Calculated properties

With r2SCAN+rVV10, we obtain for BaPd2As in I4_1/amd a wavelength (dip in reflectance) of 500 nm and a reflectance (dip in reflectance) of 34 %.
Calculations on Ga2BiSb in I-42d with r2SCAN+rVV10 yield a wavelength (dip in reflectance) of 510 nm and a reflectance (dip in reflectance) of 39 %.
Calculations on ScTa2Al4 in I4/mmm with r²SCAN yield a wavelength (dip in reflectance) of 650 nm and a reflectance (dip in reflectance) of 47 %.
With r²SCAN, we obtain for NbO-type molybdenum mononitride a wavelength (dip in reflectance) of 520 nm and a reflectance (dip in reflectance) of 48 %.
Calculations on MgNi2Zn in P4/mmm with r²SCAN yield a wavelength (dip in reflectance) of 420 nm and a reflectance (dip in reflectance) of 35 %.
With r²SCAN, we obtain for CrMn5Co2 in I4/mmm a wavelength (dip in reflectance) of 560 nm and a reflectance (dip in reflectance) of 52 %.
Calculations on LaYIr2Ga2 in P-3m1 with r²SCAN yield a wavelength (dip in reflectance) of 690 nm and a reflectance (dip in reflectance) of 51 %.
Calculations on Y8C3NSe4 in R-3m with r²SCAN yield a wavelength (dip in reflectance) of 400 nm and a reflectance (dip in reflectance) of 23 %.
Calculations on TlPdTeO6 in P-31c with r²SCAN yield a wavelength (dip in reflectance) of 540 nm and a reflectance (dip in reflectance) of 17 %.
With r²SCAN, we obtain for Mg2HfZn9 in R-3m a wavelength (dip in reflectance) of 620 nm and a reflectance (dip in reflectance) of 57 %.
Calculations on Co3Be2Ge in P-3m1 with r²SCAN yield a wavelength (dip in reflectance) of 490 nm and a reflectance (dip in reflectance) of 46 %.
With r²SCAN, we obtain for Sc5Ru4Ir in P4/mmm a wavelength (dip in reflectance) of 630 nm and a reflectance (dip in reflectance) of 34 %.
With r²SCAN, we obtain for LaRhGeN in P4/nmm a wavelength (dip in reflectance) of 650 nm and a reflectance (dip in reflectance) of 28 %.
With r²SCAN, we obtain for SrCaRh2Zn in Imm2 a wavelength (dip in reflectance) of 460 nm and a reflectance (dip in reflectance) of 42 %.
Calculations on Hf3Pd4 in R-3 with r²SCAN yield a wavelength (dip in reflectance) of 410 nm and a reflectance (dip in reflectance) of 37 %.
Calculations on BaAgS2 in P4/mmm with r2SCAN+rVV10 yield a wavelength (dip in reflectance) of 460 nm and a reflectance (dip in reflectance) of 10 %.